Calculated properties

Sr0.5Pb0.5HfO3/KTa0.75Sb0.25O3 on KTaO3(001) by a dielectric-dependent hybrid+SOC => valence band offset of Sr<sub>0.5</sub>Pb<sub>0.5</sub>HfO<sub>3</sub> with respect to KTa<sub>0.75</sub>Sb<sub>0.25</sub>O<sub>3</sub> 1.238 eV, computed band gap E<sub>g</sub> of Sr<sub>0.5</sub>Pb<sub>0.5</sub>HfO<sub>3</sub> 3.877 eV, computed band gap E<sub>g</sub> of KTa<sub>0.75</sub>Sb<sub>0.25</sub>O<sub>3</sub> 4.103 eV
β-Al<sub>1.5</sub>In<sub>0.5</sub>O<sub>3</sub>/β-Ga<sub>2</sub>O<sub>3</sub> heterostructure on β-Ga<sub>2</sub>O<sub>3</sub>(001) by a dielectric-dependent hybrid+SOC (remark: this method failed a lab check: barrier for holes) => valence band offset of β-Al<sub>1.5</sub>In<sub>0.5</sub>O<sub>3</sub> with respect to β-Ga<sub>2</sub>O<sub>3</sub> -0.254 eV
BaSnO<sub>3</sub>/Ba<sub>0.5</sub>Pb<sub>0.5</sub>SnO<sub>3</sub> heterostructure on BaSnO<sub>3</sub>(001) by a dielectric-dependent hybrid+SOC => valence band offset of BaSnO<sub>3</sub> with respect to Ba<sub>0.5</sub>Pb<sub>0.5</sub>SnO<sub>3</sub> -0.355 eV, computed band gap E<sub>g</sub> of BaSnO<sub>3</sub> 3.03 eV, computed band gap E<sub>g</sub> of Ba<sub>0.5</sub>Pb<sub>0.5</sub>SnO<sub>3</sub> 2.96 eV
β-Al<sub>1.5</sub>In<sub>0.5</sub>O<sub>3</sub>/β-AlIn<sub>0.25</sub>Ga<sub>0.75</sub>O<sub>3</sub> heterostructure on β-Al<sub>0.5</sub>Ga<sub>1.5</sub>O<sub>3</sub>(−201) by a dielectric-dependent hybrid+SOC (remark: this method failed a lab check: barrier for holes) => valence band offset of β-Al<sub>1.5</sub>In<sub>0.5</sub>O<sub>3</sub> with respect to β-AlIn<sub>0.25</sub>Ga<sub>0.75</sub>O<sub>3</sub> 0.048 eV